compound, functional, remark, Ec − EF at the interface [eV], EF − Ev at the interface [eV]
PdGa5/Ge(001) interface, r2SCAN with HSE06 band edges, this method failed its lab check, 0.66, -0.01